Computed values

r2SCAN gives Ga<sub>2</sub>SrZn<sub>4</sub> in Cmmm a reflectance at 450 nm of 68 %, a reflectance at 550 nm of 65 %, a reflectance at 633 nm of 57 % and a reflectance at 650 nm of 57 %. r2SCAN+rVV10 with HSE06 band edges predicts that a Cr substitutional on Sr (Cr<sub>Sr</sub>) in ordered SrSe<sub>0.75</sub>S<sub>0.25</sub> in P4/mmm (site 2h at 0.5 0.5 0.25, in the growth that favours it most) has a midgap formation energy of 1.43 eV. r2SCAN + SOC predicts that holes in defect chalcopyrite CdGa2Te4 in I-4 has a maximum power factor divided by relaxation time at 300 K with a Seebeck coefficient magnitude of at least 100 μV/K of 6.1 ×10¹⁰ W/(m K² s). HSE06 predicts that AlCu<sub>2</sub>GaS<sub>4</sub> in I-42m has a computed direct band gap of 2.17 eV and a computed E<sub>gap</sub> with SO coupling of 2.15 eV.